First-principles data

Crystal; Space group; Method; Result
La6Ir3O; #36; r2SCAN; "O 2p orbital occupancy per atom 4.7; occupied O 2p band center relative to the Fermi level -5.01 eV"
VCo5Ga2; I4/mmm; r2SCAN; "V 3d orbital occupancy per atom 4.0; occupied V 3d band center relative to the Fermi level -2.55 eV; Co 3d orbital occupancy per atom 7.8; occupied Co 3d band center relative to the Fermi level -2.70 eV; Ga 4s orbital occupancy per atom 1.1; occupied Ga 4s band center relative to the Fermi level -7.78 eV"
Hf3SnCN; #164; r2SCAN; "C 2p orbital occupancy per atom 3.3; occupied C 2p band center relative to the Fermi level -3.75 eV; N 2p orbital occupancy per atom 4.1; occupied N 2p band center relative to the Fermi level -5.76 eV"
VRh2Pt; #38; r2SCAN; "V 3d orbital occupancy per atom 3.8; occupied V 3d band center relative to the Fermi level -2.47 eV; Rh 4d orbital occupancy per atom 8.2; occupied Rh 4d band center relative to the Fermi level -3.22 eV; Pt 5d orbital occupancy per atom 8.8; occupied Pt 5d band center relative to the Fermi level -4.41 eV"
FrRb2I3; #164; r²SCAN+rVV10; "Rb 4p orbital occupancy per atom 6.0; normalized first moment of the occupied Rb 4p projected density of states about the VBM -9.37 eV; I 5p orbital occupancy per atom 5.7; normalized first moment of the occupied I 5p projected density of states about the VBM -0.41 eV"
NaLaPo2; R-3m; r²SCAN+rVV10; "La 5d orbital occupancy per atom 1.8; normalized first moment of the occupied La 5d projected density of states about the VBM -1.86 eV; La 4f orbital occupancy per atom 0.2; normalized first moment of the occupied La 4f projected density of states about the VBM -0.80 eV; Po 6p orbital occupancy per atom 4.7; normalized first moment of the occupied Po 6p projected density of states about the VBM -1.44 eV"
Y4Ga2O9; P21/c; r2SCAN; "O 2p orbital occupancy per atom 5.0; normalized first moment of the occupied O 2p projected density of states about the VBM -1.65 eV"
Na2Li2B2O5; #63; r2SCAN; "B 2p orbital occupancy per atom 1.1; normalized first moment of the occupied B 2p projected density of states about the VBM -4.24 eV; O 2p orbital occupancy per atom 5.1; normalized first moment of the occupied O 2p projected density of states about the VBM -2.45 eV"
CaCu2Zn; #194; r2SCAN; "Cu 3d orbital occupancy per atom 9.8; occupied Cu 3d band center relative to the Fermi level -3.18 eV; Zn 3d orbital occupancy per atom 10; occupied Zn 3d band center relative to the Fermi level -7.43 eV"
Ba2Pd6CuGe; #12; r2SCAN; "Ba 5p orbital occupancy per atom 6.0; occupied Ba 5p band center relative to the Fermi level -13.28 eV; Pd 4d orbital occupancy per atom 9.5; occupied Pd 4d band center relative to the Fermi level -2.62 eV; Cu 3d orbital occupancy per atom 9.8; occupied Cu 3d band center relative to the Fermi level -2.34 eV"
Ba2NiPtO6; #164; r²SCAN+U; "O 2p orbital occupancy per atom 5.0; normalized first moment of the occupied O 2p projected density of states about the VBM -2.88 eV"
MgIn2Ga9; #123; r2SCAN; "Ga 4p orbital occupancy per atom 2.0; occupied Ga 4p band center relative to the Fermi level -3.83 eV"
RaTiF6; R-3m; r2SCAN; "Ti 3d orbital occupancy per atom 1.7; normalized first moment of the occupied Ti 3d projected density of states about the VBM -2.71 eV; F 2p orbital occupancy per atom 5.6; normalized first moment of the occupied F 2p projected density of states about the VBM -1.54 eV"
MnPdPtAl; #216; r2SCAN; "Mn 3d orbital occupancy per atom 5.5; occupied Mn 3d band center relative to the Fermi level -3.39 eV; Pd 4d orbital occupancy per atom 9.4; occupied Pd 4d band center relative to the Fermi level -3.71 eV; Pt 5d orbital occupancy per atom 9.1; occupied Pt 5d band center relative to the Fermi level -4.03 eV"
Sr2CaPt4Zn3; #115; r2SCAN; "Pt 5d orbital occupancy per atom 9.4; occupied Pt 5d band center relative to the Fermi level -3.08 eV; Zn 3d orbital occupancy per atom 10; occupied Zn 3d band center relative to the Fermi level -7.30 eV"
Eu4AsSe3; #139; r²SCAN+rVV10; "Eu 5d orbital occupancy per atom 1.5; Eu 4f orbital occupancy per atom 6.8; occupied Eu 4f band center relative to the Fermi level -0.26 eV; As 4s orbital occupancy per atom 1.4; occupied As 4s band center relative to the Fermi level -9.66 eV; As 4p orbital occupancy per atom 3.8"